We ran DFT-PBEsol on a Zn dopant on a Pt site (Zn_Pt) (site 1 of 2) in V5RhPt4 (P4/mmm) (with 12.5% zinc) and found that its electronic DOS in a window of about ±0.4 eV centered on the Fermi energy is 0.937 states/eV per atom.

We ran OFR2 on HfPd (Pmma) (lattice parameters set to TiPd values) and found that its electronic DOS in a window of about ±0.4 eV centered on the Fermi energy is 0.703 states/eV per atom.

We ran optB86b-vdW on Ru substituting for Fe in FeCo2NiB4 (Pm) (1 in 4) and found that its electronic DOS in a window of about ±0.4 eV centered on the Fermi energy is 0.400 states/eV per atom.

When HfNb2Au9 (P-3m1) is calculated with TM (remark: doubtful: a missing or small moment may come from starting with too little spin, or none), the electronic DOS in a window of about ±0.4 eV centered on the Fermi energy is 1.395 states/eV per atom.